ordered BiSbSe₁.₅Te₁.₅ (space group Cm)
functional: PBE+D3(BJ)
unit cell volume (20 atoms): 597.5 Å³

ZrAsSe (space group Immm)
functional: DFT (r2SCAN)
unit cell volume (12 atoms): 247.8 Å³
volume per atom: 20.65 Å³

4H-cadmium iodide (space group P6₃mc)
functional: HSEsol
cell volume V (Z = 2): 218.1 Å³

gallium arsenide (space group P6₃/mmc)
functional: GFN1-xTB (tight binding)
cell volume (4 atoms): 79.14 Å³
volume per atom: 19.78 Å³